DFT results

formula & space group & functional & coefficient of the T-linear term in the electronic heat capacity [mJ/(mol K²)] \\
\hline
Cu$_2$Ni$_5$Ru & Immm & PBEsol+DMFT & 39.168 \\